First-principles data

copper(I) cyanide (space group P6mm, #183), +2.4% equibiaxial strain in (11-20)
functional: rev-vdW-DF2
calculated band gap: 1.26 eV

Ba2LaAlTe5 (space group Cmc21), (100) surface, ending in Ba2LaAlTe5 over Ba2LaAlTe5, from the bulk band edges
functional: r²SCAN+rVV10
surface ionization energy: 4.74 eV

TlBeMnS3 (space group Cmcm)
functional: r²SCAN shifted to the HSE06 gap
refractive index at long wavelengths: 2.83
electronic permittivity: 8.00
refractive index at 589 nm: 3.14
birefringence at long wavelengths: 0.370
birefringence at 589 nm: 0.588
onset of direct absorption at 1 per μm: 1.30 eV

TiRuBi2O6 (space group R-3m, #166)
functional: PBEsol
energy of formation: -1.70 eV per atom

V4FeRu5 (space group P4/mmm)
functional: r2SCAN
field gradient Vzz (Fe): 0.37 ×10²¹ V/m²
field gradient's asymmetry (Fe): 0.00

VZnGa (space group P4/nmm)
functional: r2SCAN
absorption of a small sphere in water (400 to 700 nm): 7.2 μm²/μm³
absorption of a small sphere in water (700 to 1350 nm): 2.6 μm²/μm³

CdBa2As2 (space group Cmc2_1, #36), CB electrons
functional: r²SCAN + spin-orbit coupling
remark: The undoped crystal's own electrons and holes change the coefficient by 10 μV/K or more up to 10¹⁸ per cm³ at 900 K, and the second set's often at heavier doping and lower temperature too. Those values hang on the gap, and on giving electrons and holes the same relaxation time. r2SCAN usually makes a gap too narrow. HSE06 gives these bands a gap of 1.03 eV
highest power factor over relaxation time (with a coefficient of at least 100 microvolt per K, 300 K): 1.6 ×10¹⁰ W/(m K² s)
highest power factor over relaxation time (with a coefficient of at least 100 microvolt per K, 600 K): 4.5 ×10¹⁰ W/(m K² s)
highest power factor over relaxation time (with a coefficient of at least 100 microvolt per K, 900 K): 12 ×10¹⁰ W/(m K² s)

MgCaSb2, slab cut parallel to the (100) plane, ~9 Å thick ({100} of the parent tetragonal lattice), outermost Mg replaced by Li
functional: LDA
work function: 3.99 eV

chalcopyrite silver aluminum sulfide, +1.2% equibiaxial strain in (110)
functional: r2SCAN
lowest optical phonon at the zone centre (negative if imaginary): 37.01 cm⁻¹

silver indium sulfide (space group R-3m, #166), (11-20)-oriented surface, top layer AgInS2, then AgInS2
functional: r2SCAN
outer atoms move out from slab middle (Ag): -1.42 Å
outer atoms move out from slab middle (In): -0.21 Å

Mn2MgK3Cl9 (space group P-3m1, #164)
functional: r²SCAN+U+rVV10
electrons per atom (filled shells, K 3p): 6.0
band centre from the valence band top (filled shells, K 3p): -12.11 eV
electrons per atom (filled shells, Mn 3d): 5.2
band centre from the valence band top (filled shells, Mn 3d): -2.45 eV
electrons per atom (filled shells, Cl 3p): 5.7
band centre from the valence band top (filled shells, Cl 3p): -1.93 eV

platinum digermanide (space group Cmce, #64)
functional: r2SCAN
states at Fermi level with spin-orbit coupling: 0.31 per eV per atom

Y6SbS4 (space group Cmcm, #63)
functional: r2SCAN
electrons outside the atoms per formula unit: 0.17

Cu4NbTi (space group Immm, #71)
functional: r2SCAN
elastic constant (C44): 52.4 GPa
elastic constant (C55): 90.9 GPa
elastic constant (C66): 53.5 GPa

Zn9LaSr2 (space group R-3m, #166)
functional: r2SCAN
colour CIELAB (L*): 86
colour CIELAB (a*): 1
colour CIELAB (b*): 8
colour CIELAB (C*): 8

MgSrBaSbP (space group Cmc2_1, #36)
functional: r²SCAN+rVV10
mean electron mass: 0.39 electron masses

Sc7Ba7F34 (space group C2/m, #12)
functional: r2SCAN
magnetisation: 0.015 T

Li3P11 (space group Cm, #8)
functional: r²SCAN shifted to the HSE06 gap
calculated onset above band gap: 0.45 eV
onset of direct absorption at 10 per μm: 2.86 eV
direct absorption at 589 nm: 0.00 per μm
efficiency of an ideal solar cell 0.5 μm thick by direct absorption: 13.2 %

CuBSeS (space group Cc, #9)
functional: r2SCAN
remark: signs depend on the cell's orientation
ions' part of the Pockels coefficient (r51): 0.14 pm/V
ions' part of the Pockels coefficient (r42): -0.14 pm/V
ions' part of the Pockels coefficient (r11): -0.38 pm/V
ions' part of the Pockels coefficient (r23): 0.26 pm/V
ions' part of the Pockels coefficient (r13): -0.29 pm/V
ions' part of the Pockels coefficient (r62): -0.04 pm/V

IrInSe3 (space group P3, #143)
functional: r2SCAN
volume: 23.9 Å³ per atom

YLaNa2S4 (space group P2/m, #10)
functional: r2SCAN
r2SCAN gap without the coupling: 2.79 eV

tetragonal Hf3Te2 (001) grown on orthorhombic K2Se3 (010)
functional: r²SCAN+rVV10
remark: this method failed a lab check: work of separation
work of separation: 0.30 J/m²

AuRu/a-HfO2 gate stack
functional: r2SCAN
remark: a learned potential made the glass; this method failed a lab check: effective work function on HfO₂
effective work function: 4.764 eV

FeGeSbO6 (space group P42nm)
functional: r²SCAN+U and HSE06
electronic permittivity: 4.40
ionic permittivity: 9.71
refractive index: 2.10
birefringence: 0.123
reflectance below the gap: 0.126
electronic polarisability: 11.9 Å³ per formula unit

Sr6As2PI3 (space group C2/m, #12)
functional: r²SCAN+rVV10
energy above hull: 0.0 meV/atom
cohesive energy: 3.84 eV/atom
density: 4.30 g/cm³
formation energy with spin-orbit coupling: -1.691 eV/atom

InPd4Ba4 (space group P4_2/n, #86)
functional: r2SCAN
electrons per atom (filled shells, Ba 5p): 6.0
band centre from the Fermi level (filled shells, Ba 5p): -14.10 eV
electrons per atom (filled shells, Pd 4d): 9.6
band centre from the Fermi level (filled shells, Pd 4d): -2.72 eV
electrons per atom (filled shells, In 5s): 1.5
band centre from the Fermi level (filled shells, In 5s): -5.48 eV

Re4Xe3O10F14 (space group P-1, #2)
functional: r²SCAN+rVV10
volume: 16.1 Å³ per atom

amorphous B25Si8Mg6.8O60.2
functional: r²SCAN+rVV10
remark: a learned potential made the glass
electronic dielectric constant: 2.27
static dielectric constant: 4.70

Pd2RuY4 (space group R-3m, #166)
functional: r2SCAN
nearest neighbours (Y–Ru): 2.94 Å
nearest neighbours (Y–Pd): 2.96 Å

CdCa9O10 (space group C2/m, #12), Cd-site Li
functional: r²SCAN with HSE06 band edges
remark: further charges may be stable
zero phonon line (electron capture at charge 0): 4.18 eV
relaxation energy (electron capture at charge 0): 0.90 eV
mean phonon energy (electron capture at charge 0): 52 meV
lower bound on the Huang Rhys factor (electron capture at charge 0): 17.4
classical barrier to nonradiative capture (electron capture at charge 0): 2.97 eV
emission peak if radiative (electron capture at charge 0): 3.28 eV

GaAl3N3P (space group Amm2)
functional: PET-OMat-S+D3(BJ) (machine-learned potential)
lowest optical phonon at the zone centre (negative if imaginary): 113.1 cm⁻¹

InMoO4F (space group C2/m)
functional: r2SCAN
density: 4.09 g/cm³